First-principles data

compound & symmetry & functional & result \\
\hline
tetragonal Ca2 Mg1 Rh1 Sr1 & P4/mmm & r2SCAN & E_hull 84 meV atom⁻¹; atomisation energy per atom 2.81 eV atom⁻¹; total DOS at the Fermi energy 0.63 per eV per atom; γ_band 7.45 mJ/(mol K²); crystal density 3.05 g cm⁻³ \\
FeCu & Cmme & r2SCAN & E_hull 65 meV atom⁻¹; atomisation energy per atom 4.21 eV atom⁻¹; total DOS at the Fermi energy 0.47 per eV per atom; γ_band 2.22 mJ/(mol K²); crystal density 8.45 g cm⁻³ \\
trigonal Ga2 In1 Pd2 & P-3m1 & r2SCAN & E_hull 54 meV atom⁻¹; atomisation energy per atom 3.75 eV atom⁻¹; total DOS at the Fermi energy 0.28 per eV per atom; γ_band 3.25 mJ/(mol K²); crystal density 8.73 g cm⁻³ \\
hexagonal Ga3 Mg3 Ni1 Pd2 & P-62m & PBEsol+DMFT & Sommerfeld parameter γ 7.119 mJ/(mol K²) \\
hexagonal Al3 Co1 Ge2 Nb3 & P-62m & r2SCAN & E_hull 99 meV atom⁻¹; atomisation energy per atom 5.13 eV atom⁻¹; total DOS at the Fermi energy 0.28 per eV per atom; γ_band 6.03 mJ/(mol K²); crystal density 6.87 g cm⁻³ \\
Rh2PdAl & P4/mmm & PBEsol+DMFT & Sommerfeld parameter γ 7.736 mJ/(mol K²) \\
CuCoO3 & R-3 & r²SCAN+U & molar heat capacity at constant volume at 50 K 4.5 J/(mol K); molar heat capacity at constant volume at 100 K 23.5 J/(mol K); molar heat capacity at constant volume at 200 K 63.5 J/(mol K); molar heat capacity at constant volume at 298 K 88.5 J/(mol K); molar heat capacity at constant volume at 600 K 113.5 J/(mol K); molar heat capacity at constant volume at 1000 K 120.5 J/(mol K) \\
spinel CuZr2S4 & - & r2SCAN & E_hull 0.0 meV atom⁻¹; atomisation energy per atom 5.42 eV atom⁻¹; total DOS at the Fermi energy 0.40 per eV per atom; γ_band 6.51 mJ/(mol K²); crystal density 4.41 g cm⁻³ \\